{"compound": "B2 PtAl", "space_group": "Pm-3m", "method": "rVV10+SOC", "density of states within about 0.2 eV of the Fermi level [states/eV per atom]": 0.364, "mean Fermi velocity [10⁵ m/s]": 8.751}
{"compound": "SrCo2Ga5", "space_group": "Immm", "system": "(100)-oriented surface, t_film = 4.0 Å", "method": "r2SCAN", "surface energy [J/m2]": 1.16}
{"compound": "CsScGe2Br8", "space_group": "P-3", "method": "r2SCAN+rVV10 shifted to the HSE06 gap", "refractive index at 589 nm (across c)": 2.19, "refractive index at 589 nm (along c)": 2.09}
{"compound": "Cu2CdSiTeSe3", "space_group": "Cm", "system": "Mg replacing Cu", "method": "HSE06", "transition level above valence band (+1/0) [eV]": 1.36, "transition level below conduction band (+1/0) [eV]": 0.01}
{"compound": "ZnNbPt2", "space_group": "P4/mmm", "system": "with the lattice vectors of MgNbPt2", "method": "r2SCAN-L", "remark": "doubtful", "mean Fermi velocity [10⁵ m/s]": 5.687}
{"compound": "silicon", "space_group": "C2/m", "system": "+2.4% biaxial strain parallel to (010)", "method": "PET-MAD-S 1.6 (machine-learned potential)", "lowest optical phonon at the zone centre (negative if imaginary) [cm⁻¹]": 128.7}
{"compound": "Pu2H3Cl", "space_group": "P-3m1", "method": "r2SCAN", "states at Fermi level with spin-orbit coupling [per eV per atom]": 0.66}
{"compound": "Fd-3m Ca2Ta2O7(110) on F-43m VFeSb(110)", "method": "r2SCAN+rVV10", "work of separation [J/m²]": 0.944, "shortest distance across [Å]": 1.87, "interface dipole [eV]": -0.766}
{"compound": "Mn2Pt9Al", "space_group": "P4/mmm", "method": "r2SCAN + spin-orbit coupling", "orbital moments (spins along c, Al) [μB]": 0.001, "orbital moments (spins along a, Al) [μB]": 0.003}
{"compound": "KCdAcBr6", "space_group": "P-31c", "method": "r2SCAN+rVV10", "energy above hull [meV/atom]": 93, "cohesive energy [eV/atom]": 3.44, "density [g/cm³]": 4.30, "formation energy with spin-orbit coupling [eV/atom]": -1.769}
{"compound": "La4ZnIn3", "space_group": "P4/mmm", "system": "(110) surface, ending in La4ZnIn3 over La4ZnIn3", "method": "r2SCAN", "tensile surface stress averaged over directions [N/m]": 1.8}
{"compound": "CuGaSeS", "space_group": "I212121", "method": "r2SCAN+rVV10", "largest acousto-optic figure of merit for longitudinal sound [10⁻¹⁵ s³/kg]": 38.10, "largest Brillouin figure n⁷p²/ρv [10⁻⁹ m² s/kg]": 329.1, "change of the mean refractive index with pressure [10⁻³ per GPa]": -10.89, "largest stress-optic coefficient [per TPa]": 34}
{"compound": "In6SnCl8", "space_group": "R-3", "method": "r2SCAN+rVV10", "field gradient Vzz (In) [×10²¹ V/m²]": -5.92, "field gradient's asymmetry (In)": 0.76, "quadrupole coupling size (In) [MHz]": 110, "highest NQR line (In) [MHz]": 17.5, "field gradient Vzz (Sn) [×10²¹ V/m²]": 0.90, "field gradient's asymmetry (Sn)": 0.00}
{"compound": "V2Ir2Pd", "space_group": "P4/mbm", "method": "r2SCAN", "mean Bader basin volume (V) [Å³]": 9.1, "mean Bader basin volume (Ir) [Å³]": 18.6, "mean Bader basin volume (Pd) [Å³]": 17.1}
{"compound": "Ca2(CO3)F2", "space_group": "Pbcn", "method": "HSE06", "calculated band gap [eV]": 7.45}
{"compound": "La2Mg15Zn2", "space_group": "R-3m", "method": "r2SCAN", "electrons per atom (filled shells, La 5d)": 3.1, "band centre from the Fermi level (filled shells, La 5d) [eV]": -1.21, "electrons per atom (filled shells, La 4f)": 0.1, "band centre from the Fermi level (filled shells, La 4f) [eV]": -0.83, "electrons per atom (filled shells, Zn 3d)": 10, "band centre from the Fermi level (filled shells, Zn 3d) [eV]": -7.06}
{"compound": "Hf2Ir3Sn2", "space_group": "R3m", "method": "r2SCAN", "plasma frequency [eV]": 1.96, "rms Fermi velocity [×10⁵ m/s]": 2.38, "resistivity times mean free path [×10⁻¹⁶ Ω m²]": 32.8, "lowest plasma frequency [eV]": 1.85, "highest plasma frequency [eV]": 2.01, "resistivity times mean free path along best axis [×10⁻¹⁶ Ω m²]": 31.8}
{"compound": "orthorhombic Fe3B", "space_group": "Pnma", "system": "(110) surface, ending in FeB over 2 Fe", "method": "r2SCAN", "work function [eV]": 4.61}
{"compound": "Ho3ScO6", "space_group": "R-3", "method": "r2SCAN", "bulk modulus [GPa]": 164}
{"compound": "TaNb2Au", "space_group": "Cmmm", "method": "r2SCAN", "calculated band gap with spin-orbit coupling [eV]": 0.00}
{"compound": "LiCoF4", "space_group": "P21/c", "system": "(010)-oriented surface, F-terminated, with F and LiCo beneath", "method": "r2SCAN+U", "moment within spheres of topmost atoms (Co) [μB]": 3.00}
{"compound": "Ti4TaNb2", "space_group": "P-1", "method": "r2SCAN", "elastic constant (C24) [GPa]": 1.9, "elastic constant (C25) [GPa]": -0.5, "elastic constant (C26) [GPa]": -3.1, "elastic constant (C34) [GPa]": -2.3, "elastic constant (C35) [GPa]": -5.0, "elastic constant (C36) [GPa]": 5.2}
{"compound": "CaPt2Be2", "space_group": "I4/mmm", "method": "r2SCAN", "energy above competing phases [meV/atom]": 40, "states at Fermi level [per eV per atom]": 0.16}
{"compound": "KNaLiNiO2", "space_group": "I-4m2", "method": "HSE06", "magnetic moment [μB/atom]": 0.17}